Computed values

## BaHg2Bi2 (P-3m1)
DFT (r2SCAN) results
total magnetic moment per atom: 0.00 μB per atom

## ZnNi(CN)2 (P3m1, No. 156)
DFT (r2SCAN) results
total magnetic moment per atom: 0.00 μB per atom

## VSiB (I41/amd, No. 141)
DFT (r2SCAN) results
total magnetic moment per atom: 0.00 μB per atom

## Cs3NO4 (P-43m, No. 215)
DFT (r2SCAN) results
total magnetic moment per atom: 0.00 μB per atom

## ZrMnSi (Pnma, No. 62)
DFT (PBE) results
total magnetic moment per atom: 0.00 μB per atom

## LiBaSeF (P4/nmm, No. 129)
hybrid DFT (HSE06) results
total magnetic moment per atom: 0.00 μB per atom

## PbOsF6 (P-1, No. 2)
DFT (r2SCAN) results
total magnetic moment per atom: 0.00 μB per atom

## NbBr5 (P-1, No. 2)
r²SCAN+D4 results
total magnetic moment per atom: 0.00 μB per atom

## LaYNi2P2 (P-3m1, No. 164)
DFT (r2SCAN) results
total magnetic moment per atom: 0.00 μB per atom

## Ag2SnTe2 (P4/nmm, No. 129)
HSEsol results
total magnetic moment per atom: 0.00 μB per atom

## Ca2ZnGe3 (P6/mmm, No. 191)
DFT (r2SCAN) results
total magnetic moment per atom: 0.00 μB per atom

## ordered Zr0.5Ti0.5Se2 (Imma, No. 74)
r²SCAN+rVV10 results
total magnetic moment per atom: 0.00 μB per atom

## BaMg3Te (P-6m2, No. 187)
DFT (PBEsol) results
total magnetic moment per atom: 0.00 μB per atom

## LiAlF4 (C2/m, No. 12)
DFT (r2SCAN) results
total magnetic moment per atom: 0.00 μB per atom

## Ag5Te2Br (P4/ncc)
DFT (r2SCAN) results
total magnetic moment per atom: 0.00 μB per atom

## LiZrSi (P4/nmm)
DFT (r2SCAN) results
total magnetic moment per atom: 0.00 μB per atom

## Tl4SnS4 (P-421c, No. 114)
r²SCAN+rVV10 results
total magnetic moment per atom: 0.00 μB per atom

## MgNb2O6 (R3, No. 146)
r²SCAN+rVV10 results
total magnetic moment per atom: 0.00 μB per atom

## Ba2PdSn (Amm2, No. 38)
DFT (r2SCAN) results
total magnetic moment per atom: 0.00 μB per atom

## ordered Cd0.5Zn0.5Se (R3m, No. 160)
optB86b-vdW results
total magnetic moment per atom: 0.00 μB per atom

## Pd3Fe (I4/mmm, No. 139)
vdW-DF results
total magnetic moment per atom: 1.00 μB per atom
experimental value: Pd3Fe (Cu3Au type, Pm-3m): saturation moment per atom = 1.06 μB (300 K)

## NaTl4 (I4/mmm, No. 139)
DFT (r2SCAN) results
total magnetic moment per atom: 0.00 μB per atom

## SrYbAuAs (F-43m, No. 216)
DFT (PBE) results
total magnetic moment per atom: 0.00 μB per atom

## AgAl2Cl7 (Cc, No. 9)
r²SCAN+rVV10 results
total magnetic moment per atom: 0.00 μB per atom